At the r²SCANh level, monoclinic zinc diarsenide shows a volume of the unit cell of 556.8 Å³ and a number of atoms in the cell of 24.
At the DFT-r2SCAN level, Ca₂ZnSi₃ (Fmmm) shows a volume of the unit cell of 992.2 Å³, a number of formula units Z of 8 and a volume per atom of 20.67 Å³.
At the DFT-r2SCAN level, KCuPdSe₅ (P2₁/m) shows a volume of the unit cell (Z = 2) of 398.7 Å³.
According to r²SCAN+rVV10, rock-salt YSb (Fm-3m) has a volume of the unit cell of 236.4 Å³, a number of formula units Z of 4 and a volume per atom of 29.55 Å³.
According to DFT-PBEsol, W₂IrPt (Pmm2) has a volume of the unit cell (Z = 1) of 59.45 Å³.
According to SCAN, Ba2ZrS4 (I4/mmm) has a volume of the unit cell (Z = 2) of 391.6 Å³ and a volume per atom of 27.97 Å³.
At the PET-OMAD-S (machine-learned potential) level, δ-TaN (Fm-3m) shows a volume of the unit cell (Z = 4) of 83.70 Å³.
According to DFT-r2SCAN, Ag2YInI6 (R3) has a volume of the unit cell (hexagonal axes, 30 atoms) of 1140 Å³.
At the DFT (LDA) level, scheelite calcium tungsten oxide shows a volume of the unit cell (24 atoms) of 291.7 Å³.
According to DFT-PBE, SmFe2BSi (Cmcm) has a volume of the unit cell of 284.0 Å³ and a number of atoms in the cell of 20.
According to MACE-MPA-0 (machine-learned potential), Ba₂HgAsBi (Cmc2₁) has a volume of the unit cell (Z = 4) of 743.4 Å³.
At the DFT-PBEsol level, ScBiSe₃ (P-1) shows a volume of the unit cell (20 atoms) of 540.0 Å³.
At the BLYP level, ErPdSb (F-43m) shows a volume of the unit cell (Z = 4) of 298.0 Å³.
According to PET-OMat-S (machine-learned potential), Ti3Mo2N5 (R-3m) has a volume of the unit cell (hexagonal axes) of 293.5 Å³ and a number of atoms in the cell of 30.
At the DFT-r2SCAN level, Zr₂RuRh (Fm-3m) shows a volume of the unit cell of 279.5 Å³, a number of atoms in the cell of 16 and a volume per atom of 17.47 Å³.
According to r²SCAN+rVV10, Mo₂SeTe₃ (P3m1) has a volume of the unit cell of 146.5 Å³ and a number of atoms in the cell of 6.
At the DFT-r2SCAN level, LiMgNiZnGa₂ (P3m1) shows a volume of the unit cell (Z = 1) of 89.16 Å³.
At the HSE06+D3 level, CsZnInAs2 (Pnma) shows a volume of the unit cell of 511.4 Å³ and a number of formula units Z of 4.
At the r²SCAN+rVV10 level, K2CuVTe4 (Fddd) shows a volume of the unit cell of 2081 Å³ and a number of formula units Z of 8.
According to DFT-r2SCAN, Ca₂MgTe₃ (P-3m1) has a volume of the unit cell of 182.1 Å³, a number of formula units Z of 1 and a volume per atom of 30.35 Å³.
At the DFT-PBEsol level, CsCoO₂ (P4/nmm) (remark: not the ground state; doubtful: it relaxed to a cell whose proportions differ from the given one's by over 8%) shows a volume of the unit cell (8 atoms) of 135.5 Å³.
According to r²SCAN+U+rVV10, RbPbTiCl₆ (P1) has a volume of the unit cell of 237.6 Å³ and a number of formula units Z of 1.
At the r²SCAN+SOC level, CuAl₅ (I4/mcm) shows a volume of the unit cell of 386.7 Å³ and a number of atoms in the cell of 24.
At the PET-OMat-S (machine-learned potential) level, Hf5ZrC2P2 (Amm2) shows a volume of the unit cell of 322.3 Å³ and a number of atoms in the cell of 20.